Computed values

Within r2SCANh, CsSnIO₆ (P312, No. 149) is found to have a unit-cell volume of 164.7 Å³ and a number of atoms in the cell of 9. Zr₂Pd₂In (P4/mbm, No. 127) was studied in r²SCAN, where its unit-cell volume equals 193.2 Å³ and its number of formula units Z equals 2. rutile VO2 (P42/mnm) was studied in PBE, where its unit-cell volume equals 59.64 Å³ and its number of atoms in the cell equals 6. Within r²SCAN, YSc2Cu4Si4 (Immm) is found to have a unit-cell volume (22 atoms) of 340.3 Å³. Within SevenNet-0 (machine-learned potential), Al6S2OSe6 (Imm2) is found to have a unit-cell volume of 732.6 Å³, a number of atoms in the cell of 30 and a volume per atom of 24.42 Å³. Within LDA, TaRuW₂Mo₂ (I4/mmm, No. 139) is found to have a unit-cell volume (Z = 4) of 365.5 Å³. ZrPS (Immm, No. 71) was studied in PBE, where its unit-cell volume (Z = 4) equals 217.1 Å³ and its volume per atom equals 18.09 Å³. ScHf₃As₄ (I4/mmm, No. 139) was studied in r²SCAN, where its unit-cell volume (16 atoms) equals 316.6 Å³. Li₂NiCuO₄ (Imma, No. 74) was studied in PBEsol, where its unit-cell volume equals 276.2 Å³ and its number of atoms in the cell equals 32. Within PBE, LiTiNiAl (I-4m2, No. 119) is found to have a unit-cell volume of 528.4 Å³ and a number of formula units Z of 10. Within r²SCAN, Ag₄PbSI₄ (P6₃mc, No. 186) is found to have a unit-cell volume (Z = 2) of 678.8 Å³. MoCo₃Ni₄ (I4/mmm, No. 139) was studied in EAM (force field), where its unit-cell volume equals 183.7 Å³, its number of atoms in the cell equals 16 and its volume per atom equals 11.48 Å³. Within PBE, GdNi (Cmcm) is found to have a unit-cell volume of 164.8 Å³, a number of atoms in the cell of 8 and a volume per atom of 20.60 Å³. Within r2SCAN+rVV10, Tc2O5F4 (P-1) is found to have a unit-cell volume of 284.2 Å³, a number of atoms in the cell of 22 and a volume per atom of 12.92 Å³. CsPbCO3F (P-6m2) was studied in SevenNet-0+D3(BJ) (machine-learned potential), where its unit-cell volume (7 atoms) equals 128.0 Å³. Sr₂AuAs (Fm-3m, No. 225) was studied in PBEsol+D3, where its unit-cell volume (Z = 4) equals 416.3 Å³ and its volume per atom equals 26.02 Å³.